Computed values

Formula & Symmetry & Theory & Superconducting critical temperature from the anisotropic Eliashberg equations with spin-orbit interaction [K] \\
\hline
InPb & R-3m & anisotropic Eliashberg theory in PBEsol, with spin-orbit coupling & 5.4 \\
D022 Pd3Tl & - & anisotropic Eliashberg theory in PBEsol, with spin-orbit coupling & 0.0 \\